Mn3Al in P63/mmc, #194
functional: DFT (LDA)
remark: not the ground state; doubtful
cell volume V: 86.73 Å³
number of formula units Z: 2
volume per atom: 10.84 Å³